First-principles data

sX-LDA run on ordered HgSe₀.₅Te₀.₅ (space group P-4m2), P-4m2 order with 67% unlike pairs (remark: doubtful: it includes the strain energy of another functional's geometry) finished: energy relative to the P-4m2 order with 33% unlike pairs = 2.986 meV/atom